ZrB3 (P63/mmc) by r2SCAN → unit cell volume 177.3 Å³, number of atoms in the cell 16